| crystal | symmetry | method | result |
|---|---|---|---|
| CaNi(AsO4)(OH) | P212121 | r2SCAN+U | one-dimensional r.m.s. amplitude of vibration of calcium atoms at 0 K 0.050 Å; one-dimensional r.m.s. amplitude of vibration of nickel atoms at 0 K 0.040 Å; one-dimensional r.m.s. amplitude of vibration of hydrogen atoms at 0 K 0.124 Å; one-dimensional r.m.s. amplitude of vibration of arsenic atoms at 0 K 0.034 Å; one-dimensional r.m.s. amplitude of vibration of oxygen atoms at 0 K 0.057 Å |
| monoclinic Pr2BC | C2/m | r2SCAN+rVV10 | one-dimensional r.m.s. amplitude of vibration of praseodymium atoms at 0 K 0.036 Å; one-dimensional r.m.s. amplitude of vibration of boron atoms at 0 K 0.061 Å; one-dimensional r.m.s. amplitude of vibration of carbon atoms at 0 K 0.060 Å |
| BaCuSF | P4/nmm | DFT-r2SCAN | one-dimensional r.m.s. amplitude of vibration of barium atoms at 0 K 0.037 Å; one-dimensional r.m.s. amplitude of vibration of copper atoms at 0 K 0.061 Å; one-dimensional r.m.s. amplitude of vibration of sulfur atoms at 0 K 0.054 Å; one-dimensional r.m.s. amplitude of vibration of fluorine atoms at 0 K 0.064 Å |
| tetragonal SmScSi | I4/mmm | DFT-r2SCAN | one-dimensional r.m.s. amplitude of vibration of samarium atoms at 0 K 0.035 Å; one-dimensional r.m.s. amplitude of vibration of scandium atoms at 0 K 0.049 Å; one-dimensional r.m.s. amplitude of vibration of silicon atoms at 0 K 0.052 Å |
| BiTiSbO6 | P-31c | DFT-r2SCAN | one-dimensional r.m.s. amplitude of vibration of bismuth atoms at 0 K 0.034 Å; one-dimensional r.m.s. amplitude of vibration of titanium atoms at 0 K 0.041 Å; one-dimensional r.m.s. amplitude of vibration of antimony atoms at 0 K 0.031 Å; one-dimensional r.m.s. amplitude of vibration of oxygen atoms at 0 K 0.057 Å |
| Ac2BiIrO8 | P-1 | DFT-r2SCAN | one-dimensional r.m.s. amplitude of vibration of bismuth atoms at 0 K 0.028 Å; one-dimensional r.m.s. amplitude of vibration of actinium atoms at 0 K 0.030 Å; one-dimensional r.m.s. amplitude of vibration of iridium atoms at 0 K 0.027 Å; one-dimensional r.m.s. amplitude of vibration of oxygen atoms at 0 K 0.058 Å |
| aluminum antimonide (AlSb) | - | r2SCAN+rVV10 | one-dimensional r.m.s. amplitude of vibration of aluminum atoms at 0 K 0.054 Å; one-dimensional r.m.s. amplitude of vibration of antimony atoms at 0 K 0.039 Å |
| hexagonal BaZnOTe | P63mc | r2SCAN+rVV10 | one-dimensional r.m.s. amplitude of vibration of barium atoms at 0 K 0.041 Å; one-dimensional r.m.s. amplitude of vibration of zinc atoms at 0 K 0.049 Å; one-dimensional r.m.s. amplitude of vibration of oxygen atoms at 0 K 0.062 Å; one-dimensional r.m.s. amplitude of vibration of tellurium atoms at 0 K 0.041 Å |
| trigonal LiPdGaF6 | P-31c | DFT-r2SCAN | one-dimensional r.m.s. amplitude of vibration of lithium atoms at 0 K 0.086 Å; one-dimensional r.m.s. amplitude of vibration of palladium atoms at 0 K 0.035 Å; one-dimensional r.m.s. amplitude of vibration of gallium atoms at 0 K 0.038 Å; one-dimensional r.m.s. amplitude of vibration of fluorine atoms at 0 K 0.061 Å |
| tetragonal tetrapalladium sulfide (Pd4S) | P-421c | DFT-r2SCAN | one-dimensional r.m.s. amplitude of vibration of palladium atoms at 0 K 0.039 Å; one-dimensional r.m.s. amplitude of vibration of sulfur atoms at 0 K 0.049 Å |
| orthorhombic CsBaVS4 | Pnma | r2SCAN+rVV10 | one-dimensional r.m.s. amplitude of vibration of cesium atoms at 0 K 0.050 Å; one-dimensional r.m.s. amplitude of vibration of barium atoms at 0 K 0.043 Å; one-dimensional r.m.s. amplitude of vibration of vanadium atoms at 0 K 0.045 Å; one-dimensional r.m.s. amplitude of vibration of sulfur atoms at 0 K 0.061 Å |
| Ba2CaTeO6 | Fm-3m | DFT-r2SCAN | one-dimensional r.m.s. amplitude of vibration of barium atoms at 0 K 0.037 Å; one-dimensional r.m.s. amplitude of vibration of calcium atoms at 0 K 0.042 Å; one-dimensional r.m.s. amplitude of vibration of tellurium atoms at 0 K 0.027 Å; one-dimensional r.m.s. amplitude of vibration of oxygen atoms at 0 K 0.063 Å |
| triclinic Sr3Ga3N5 | P-1 | DFT-r2SCAN | one-dimensional r.m.s. amplitude of vibration of strontium atoms at 0 K 0.042 Å; one-dimensional r.m.s. amplitude of vibration of gallium atoms at 0 K 0.037 Å; one-dimensional r.m.s. amplitude of vibration of nitrogen atoms at 0 K 0.058 Å |
| rhombohedral Mg2NiCr3S8 | R-3m | DFT-r2SCAN | one-dimensional r.m.s. amplitude of vibration of magnesium atoms at 0 K 0.057 Å; one-dimensional r.m.s. amplitude of vibration of nickel atoms at 0 K 0.041 Å; one-dimensional r.m.s. amplitude of vibration of chromium atoms at 0 K 0.042 Å; one-dimensional r.m.s. amplitude of vibration of sulfur atoms at 0 K 0.051 Å |
| tetragonal CaPtAs | I41md | DFT-r2SCAN | one-dimensional r.m.s. amplitude of vibration of calcium atoms at 0 K 0.055 Å; one-dimensional r.m.s. amplitude of vibration of platinum atoms at 0 K 0.035 Å; one-dimensional r.m.s. amplitude of vibration of arsenic atoms at 0 K 0.043 Å |
| monoclinic Ca2NiTeO6 | P21/c | r2SCAN+U | one-dimensional r.m.s. amplitude of vibration of calcium atoms at 0 K 0.047 Å; one-dimensional r.m.s. amplitude of vibration of nickel atoms at 0 K 0.039 Å; one-dimensional r.m.s. amplitude of vibration of tellurium atoms at 0 K 0.028 Å; one-dimensional r.m.s. amplitude of vibration of oxygen atoms at 0 K 0.056 Å |
| tetragonal calcium molybdate (CaMoO4) | I41/amd | DFT-r2SCAN | one-dimensional r.m.s. amplitude of vibration of calcium atoms at 0 K 0.049 Å; one-dimensional r.m.s. amplitude of vibration of molybdenum atoms at 0 K 0.036 Å; one-dimensional r.m.s. amplitude of vibration of oxygen atoms at 0 K 0.067 Å |
| anti-Th3P4-type Y4Sb3 | - | r2SCAN+rVV10 | one-dimensional r.m.s. amplitude of vibration of yttrium atoms at 0 K 0.042 Å; one-dimensional r.m.s. amplitude of vibration of antimony atoms at 0 K 0.038 Å |
| BaCaFeN2 | C2/m | DFT-r2SCAN | one-dimensional r.m.s. amplitude of vibration of barium atoms at 0 K 0.038 Å; one-dimensional r.m.s. amplitude of vibration of calcium atoms at 0 K 0.050 Å; one-dimensional r.m.s. amplitude of vibration of iron atoms at 0 K 0.043 Å; one-dimensional r.m.s. amplitude of vibration of nitrogen atoms at 0 K 0.062 Å |
| tetragonal BaLa2MnSe5 | I4/mcm | r2SCAN+rVV10 | one-dimensional r.m.s. amplitude of vibration of barium atoms at 0 K 0.045 Å; one-dimensional r.m.s. amplitude of vibration of lanthanum atoms at 0 K 0.038 Å; one-dimensional r.m.s. amplitude of vibration of manganese atoms at 0 K 0.047 Å; one-dimensional r.m.s. amplitude of vibration of selenium atoms at 0 K 0.047 Å |
| soddyite (U2SiO8·2H2O) | - | DFT-r2SCAN | one-dimensional r.m.s. amplitude of vibration of uranium atoms at 0 K 0.030 Å; one-dimensional r.m.s. amplitude of vibration of hydrogen atoms at 0 K 0.162 Å; one-dimensional r.m.s. amplitude of vibration of silicon atoms at 0 K 0.041 Å; one-dimensional r.m.s. amplitude of vibration of oxygen atoms at 0 K 0.066 Å |
| CdGeAsP | Cc | DFT-r2SCAN | one-dimensional r.m.s. amplitude of vibration of cadmium atoms at 0 K 0.045 Å; one-dimensional r.m.s. amplitude of vibration of germanium atoms at 0 K 0.041 Å; one-dimensional r.m.s. amplitude of vibration of arsenic atoms at 0 K 0.042 Å; one-dimensional r.m.s. amplitude of vibration of phosphorus atoms at 0 K 0.049 Å |
| trigonal Ag2InAlO4 | P-3m1 | DFT-r2SCAN | one-dimensional r.m.s. amplitude of vibration of silver atoms at 0 K 0.041 Å; one-dimensional r.m.s. amplitude of vibration of indium atoms at 0 K 0.033 Å; one-dimensional r.m.s. amplitude of vibration of aluminum atoms at 0 K 0.047 Å; one-dimensional r.m.s. amplitude of vibration of oxygen atoms at 0 K 0.053 Å |
| tetragonal Ca4ZnO5 | I4 | DFT-r2SCAN | one-dimensional r.m.s. amplitude of vibration of calcium atoms at 0 K 0.044 Å; one-dimensional r.m.s. amplitude of vibration of zinc atoms at 0 K 0.050 Å; one-dimensional r.m.s. amplitude of vibration of oxygen atoms at 0 K 0.059 Å |